Within r²SCAN, farringtonite trimagnesium phosphate (P21/c, no. 14) is found to have a mean Bader basin volume V_Bader of Mg of 5.0 Å^3, a mean Bader basin volume V_Bader of P of 2.7 Å^3 and a mean Bader basin volume V_Bader of O of 16.9 Å^3.
Within r²SCAN, orthorhombic YScPdCu (Amm2, no. 38) is found to have a mean Bader basin volume V_Bader of Y of 16.2 Å^3, a mean Bader basin volume V_Bader of Sc of 12.7 Å^3, a mean Bader basin volume V_Bader of Pd of 27.9 Å^3 and a mean Bader basin volume V_Bader of Cu of 23.7 Å^3.
C6H18Cl4P2W (P21/c) was studied in r2SCAN+rVV10, where its mean Bader basin volume V_Bader of W equals 13.7 Å^3, its mean Bader basin volume V_Bader of C equals 12.6 Å^3, its mean Bader basin volume V_Bader of P equals 10.9 Å^3, its mean Bader basin volume V_Bader of H equals 6.7 Å^3 and its mean Bader basin volume V_Bader of Cl equals 31.0 Å^3.
monoclinic Sc2Ta4In3C3 (C2/c, no. 15) was studied in r²SCAN, where its mean Bader basin volume V_Bader of Sc equals 10.4 Å^3, its mean Bader basin volume V_Bader of Ta equals 15.2 Å^3, its mean Bader basin volume V_Bader of In equals 25.1 Å^3 and its mean Bader basin volume V_Bader of C equals 12.8 Å^3.
Within r²SCAN, Y4AgIn (P4/mmm) is found to have a mean Bader basin volume V_Bader of Y of 23.1 Å^3, a mean Bader basin volume V_Bader of Ag of 33.1 Å^3 and a mean Bader basin volume V_Bader of In of 37.1 Å^3.
CdCoPu2O8 (Cmmm) was studied in r2SCAN+U, where its mean Bader basin volume V_Bader of Cd equals 13.8 Å^3, its mean Bader basin volume V_Bader of Co equals 9.4 Å^3, its mean Bader basin volume V_Bader of Pu equals 14.3 Å^3 and its mean Bader basin volume V_Bader of O equals 13.1 Å^3.
tetragonal Rb2CuCl2F2 (I4/mmm, no. 139) was studied in r2SCAN+U, where its mean Bader basin volume V_Bader of Rb equals 24.3 Å^3, its mean Bader basin volume V_Bader of Cu equals 10.2 Å^3, its mean Bader basin volume V_Bader of Cl equals 31.6 Å^3 and its mean Bader basin volume V_Bader of F equals 13.9 Å^3.
Within r²SCAN, orthorhombic Cu2Au5Al (Pbam, no. 55) is found to have a mean Bader basin volume V_Bader of Cu of 11.3 Å^3, a mean Bader basin volume V_Bader of Au of 19.3 Å^3 and a mean Bader basin volume V_Bader of Al of 6.0 Å^3.
Within r²SCAN, trigonal Zr4CSb2P (P-3m1, no. 164) is found to have a mean Bader basin volume V_Bader of Zr of 14.3 Å^3, a mean Bader basin volume V_Bader of C of 17.1 Å^3, a mean Bader basin volume V_Bader of Sb of 30.1 Å^3 and a mean Bader basin volume V_Bader of P of 22.6 Å^3.
Within r2SCAN+U+rVV10, monoclinic MnV5I12 (C2/m, no. 12) is found to have a mean Bader basin volume V_Bader of Mn of 13.5 Å^3, a mean Bader basin volume V_Bader of V of 13.3 Å^3 and a mean Bader basin volume V_Bader of I of 42.6 Å^3.
Within r2SCAN+U, RaLa2Mn2O7 (I4/mmm) is found to have a mean Bader basin volume V_Bader of Ra of 23.2 Å^3, a mean Bader basin volume V_Bader of La of 18.3 Å^3, a mean Bader basin volume V_Bader of Mn of 7.8 Å^3 and a mean Bader basin volume V_Bader of O of 12.7 Å^3.
Within r2SCAN+rVV10, monoclinic Rb2Hg2PdBr2Cl6 (C2/m, no. 12) is found to have a mean Bader basin volume V_Bader of Rb of 26.8 Å^3, a mean Bader basin volume V_Bader of Hg of 22.6 Å^3, a mean Bader basin volume V_Bader of Pd of 19.0 Å^3, a mean Bader basin volume V_Bader of Br of 34.8 Å^3 and a mean Bader basin volume V_Bader of Cl of 29.1 Å^3.